According to LAK, C16 NiZr2 [#140] has a C33 of 150 GPa, a C44 of 21.0 GPa and a C66 of 7.9 GPa. In the lab, it shows a C33 of 144.8 GPa (single crystal, 293 K), a C44 of 24 GPa (CuAl2 (C16) type) and a C66 of 9.66 GPa (single crystal, 293 K).
According to r²SCAN+rVV10 and r²SCAN, In2ZnTe2Se2 [#1] (remark: signs depend on the cell's orientation) has a d31 coefficient of -1.9 pC/N, a d32 coefficient of 1.6 pC/N, a d33 coefficient of 0.2 pC/N, a d34 coefficient of 0.4 pC/N, a d35 coefficient of -1.6 pC/N and a d36 coefficient of 6.6 pC/N.